DFT results

| Formula | Symmetry | Case | observed | Method | Remark | Result |
|---|---|---|---|---|---|---|
| zinc-blende Si0.5Ge0.5 | F-43m, cubic | arsenic–vacancy complex (As_Si–V_Si), alloy with ordered site occupancy | - | HSE06 | As_Si–v_Si(0) can rearrange into a lower defect | binding energy (positive if they attract) (between neutral defects) 1.12 eV |
| BaZnCl4 | Pnna | - | - | r2SCAN+rVV10 shifted to the HSE06 gap | - | onset of direct absorption at 1 per μm 6.34 eV; calculated onset above band gap 0.07 eV; onset of direct absorption at 10 per μm 6.87 eV; direct absorption at 589 nm 0.00 per μm; efficiency of an ideal solar cell 0.5 μm thick by direct absorption 0.0 % |
| Rb2Al2Sb2O7 | P-3m1, trigonal | for T = 300 K | - | r2SCAN | - | frequency below which heat is carried in 100 nm grains (50%) 60 cm-1; frequency below which heat is carried in 100 nm grains (90%) 184 cm-1 |
| NaBiSn2Br8 | P2/m, monoclinic | - | - | r2SCAN shifted to the HSE06 gap with spin–orbit coupling | - | calculated onset above band gap 0.23 eV; onset of direct absorption at 10 per μm 2.17 eV; direct absorption at 589 nm 6.9 per μm; efficiency of an ideal solar cell 0.5 μm thick by direct absorption 19.7 % |
| Pt4PdAu | P4/mmm, tetragonal | - | - | PBEsol | without LO-TO splitting | highest zone-center phonon frequency 207 cm-1 |
| CuSnSb | F-43m, cubic | - | - | LDA | - | volume 22 Å³/atom |
| GeO | Pca21 | Ge vacancy, in the growth that favours it most | - | r2SCAN+rVV10 with HSE06 band edges | further charges may be stable | formation energy with Fermi level at valence band top (charge -2) 3.41 eV |
| Ba4BiI5 | Immm, orthorhombic | (100) slab, 10.3-Å-thick slab | - | PBEsol | - | surface ionization energy 3.2 eV |
| RhTaMoO7 | P-1, triclinic | - | - | r2SCAN+rVV10 | - | calculated least direct gap 0.97 eV |
| HgSb2I6 | P-31m, trigonal | - | - | r2SCAN+rVV10 | - | energy above hull 94 meV/atom; cohesive energy 1.92 eV/atom; density 4.90 g/cm³; formation energy with spin-orbit coupling -0.226 eV/atom |
| AuCuGa2O4 | P-6m2, hexagonal | - | - | TASK | - | hole mass (harmonic mean over directions) 0.477 m_e |
| Sr2Pd4InGa3 | P-4m2, tetragonal | - | - | r2SCAN | - | bulk modulus 84 GPa |
| Ra2TeF2 | I4/mmm, tetragonal | - | - | r2SCAN shifted to the HSE06 gap with spin–orbit coupling | - | refractive index at 589 nm (across c) 2.19; refractive index at 589 nm (along c) 2.09 |
| Ba6Te3SeS2 | C2/m, monoclinic | for T = 600 K | - | r2SCAN+rVV10 | - | lattice thermal conductivity (a) 1.7 W/(m K); lattice thermal conductivity (b) 1.6 W/(m K); lattice thermal conductivity (c) 1.8 W/(m K) |
| FeSi2 | Cmce, orthorhombic | - | Debye temperature 640 K (β) | r2SCAN | - | longitudinal speed of sound 8.75 km/s; transverse speed of sound 5.40 km/s; Debye temperature 770 K |
| ScGe | Cmcm, orthorhombic | - | - | r2SCAN | - | unscreened plasma energy of free electrons 3.46 eV; least unscreened plasma energy over polarisations 2.73 eV; lowest plasmon 15.93 eV; sunlight absorbed by an opaque piece 50 %; daylight through a 10 nm film 29 %; width of hyperbolic range 0.00 eV |